Calculated properties

formula & symmetry & case & theory & remark & result \\
\hline
Mg$_{2}$InOsO$_{6}$ & R3 & - & r2SCAN & - & magnitude of the Os spin magnetic moment with spin-orbit coupling 1.34 μ_B \\
Ta$_{2}$Ni(211) (I4/mcm)/BaTiO$_{3}$(210) (P4mm) interface & - & - & r²SCAN+rVV10 with HSE06 band edges & this method failed a lab check: a barrier's change between two metals on one substrate & Schottky barrier to the conduction band 0.13 eV; Schottky barrier to the valence band 3.16 eV \\
Ta(110) (Im$\bar{3}$m)/Y$_{2}$MoO$_{6}$(010) (C2/c) interface & - & - & r²SCAN+rVV10 with HSE06 band edges & this method failed a lab check: a barrier's change between two metals on one substrate & Schottky barrier to the conduction band 0.368 eV; Schottky barrier to the valence band 2.96 eV \\
non-crystalline Al$_{2}$HfO$_{5}$ & - & hydrogen at an interstitial site, site-averaged & r2SCAN & the same calculation in HSE06 failed its lab check; a learned potential made the glass & ε(0/+1) − E$_{v}$ 4.32 eV; acceptor ionization energy (−1/0) 1.82 eV; ε(−1/+1) − E$_{v}$ 3.07 eV \\
Rh$_{3}$Al & P4/mbm & - & PBEsol+DMFT & - & highest long-lived on-site d-electron moment in the paramagnetic (PM) phase 0.091 μ_B; largest instantaneous d-shell magnetic moment 1.250 μ_B; m*/m$_{band}$ 1.172 \\
non-crystalline SiC$_{0.282}$ (2.515 g/cm3) & - & - & r²SCAN+rVV10 & a learned potential made the glass & vibrational specific heat (harmonic, T = 100 K) 0.247 kJ/(kg K); vibrational specific heat (harmonic, T = 150 K) 0.419 kJ/(kg K); vibrational specific heat (harmonic, T = 200 K) 0.556 kJ/(kg K); vibrational specific heat (harmonic, T = 250 K) 0.660 kJ/(kg K); vibrational specific heat (harmonic, T = 300 K) 0.736 kJ/(kg K); vibrational specific heat (harmonic, T = 400 K) 0.834 kJ/(kg K) \\
Al$_{4}$TiO$_{8}$ & C2/m & absolute temperature 600 K & r2SCAN & - & lattice heat conductivity 8.9 W/mK; κ$_{L}$ (isotopically pure) 8.9 W/mK; lattice thermal conductivity at a crystallite size of 100 nm 7.2 W/mK; lattice thermal diffusivity 2.5 mm²/s; C$_{V}$/V 3.61 MJ/(m³ K); heat-capacity-weighted anharmonic linewidth (% of frequency) 3.1 \\
Co$_{2}$TaAl & Fm$\bar{3}$m & - & r2SCAN & - & magnitude of the Co spin magnetic moment with spin-orbit coupling 1.18 μ_B; net spin moment with SOC 2.00 μB per formula unit \\